Calculated properties

formula  symmetry  functional  remark  energy of mixing from AlN and AlP in the P63mc structure [meV/atom]
Al6P5N  P31m, trigonal  optB88-vdW  doubtful: it includes the strain energy of another functional's geometry  83.23